Computed values

DFT-r2SCAN predicts that a dilute Pd solute in Sc3Si5 (P-62m) has an enthalpy of solution of Pd of -1.41 eV, an E_sol(Pd) at the solubility limit of 0.14 eV and a volume change per Pd solute atom of 4.5 Å^3.